Simulation summary

[the Bethe-Salpeter equation (on r²SCAN's bands)] CeTh₂O₆ in I4/mmm, #139: E_b^BSE (lowest singlet exciton) = 0.643 eV, splitting between the lowest singlet and the lowest bright exciton = 90 meV, total oscillator strength density of the lowest-lying bright exciton = 0.47 per nm³, E(S_1) − E(T_1) = 16.6 meV
[the Bethe-Salpeter equation (on r²SCAN's bands)] Sn(NH₃)F₂ in Cm, #8: E_b^BSE (lowest singlet exciton) = 1.178 eV, splitting between the lowest singlet and the lowest bright exciton = 0.000 meV, total oscillator strength density of the lowest-lying bright exciton = 3.33 per nm³, polarization-maximized oscillator strength of the lowest bright excitonic transition = 10.0 per nm³, E(S_1) − E(T_1) = 1462.0 meV
[the Bethe-Salpeter equation (on r²SCAN's bands)] AcICl₃ in P2₁, #4, gap: HSE06: E_b^BSE (lowest singlet exciton) = 0.980 eV, E(S_1) − E(T_1) = 466.1 meV
[the Bethe-Salpeter equation (on r²SCAN's bands)] Li₂VO₂N in Imm2, #44: E_b^BSE (lowest singlet exciton) = 1.305 eV, splitting between the lowest singlet and the lowest bright exciton = 18 meV, total oscillator strength density of the lowest-lying bright exciton = 5.10 per nm³, E(S_1) − E(T_1) = 79.6 meV
[the Bethe-Salpeter equation (on r²SCAN's bands)] NaTl₂ScF₆ in Fm3̄m, #225: E_b^BSE (lowest singlet exciton) = 0.684 eV, splitting between the lowest singlet and the lowest bright exciton = 0.000 meV, total oscillator strength density of the lowest-lying bright exciton = 11.01 per nm³, polarization-maximized oscillator strength of the lowest bright excitonic transition = 11.0 per nm³
[the Bethe-Salpeter equation (on r²SCAN's bands)] Hg₂MoO₄ in I222, #23: E_b^BSE (lowest singlet exciton) = 0.347 eV, E(S_1) − E(T_1) = 255.0 meV
[the Bethe-Salpeter equation (on r²SCAN's bands)] CaHg2TiF6 in Fm-3m: E_b^BSE (lowest singlet exciton) = 1.018 eV, splitting between the lowest singlet and the lowest bright exciton = 0.000 meV, total oscillator strength density of the lowest-lying bright exciton = 0.73 per nm³, polarization-maximized oscillator strength of the lowest bright excitonic transition = 0.7 per nm³, E(S_1) − E(T_1) = 168.6 meV
[the Bethe-Salpeter equation (on r²SCAN's bands)] YAu₂Cl₇ in P1, #1: E_b^BSE (lowest singlet exciton) = 1.222 eV, E(S_1) − E(T_1) = 170.2 meV